DFT results

With r²SCAN+rVV10 with HSE06 band edges, we obtain for monolayer WSi2N4 on Ru(11-20) (remark: this method failed a lab check: a barrier's change between two contacts, against spectra) an E_c − E_F at the interface of 0.615 eV and an E_F − E_v at the interface of 2.08 eV. Calculations on Pm-3m YB6(110) on P-3m1 La2O2S(01-11) with r²SCAN+rVV10 with HSE06 band edges (remark: this method failed a lab check: a barrier's change between two metals on one substrate) yield an E_c − E_F at the interface of 1.41 eV and an E_F − E_v at the interface of 2.68 eV.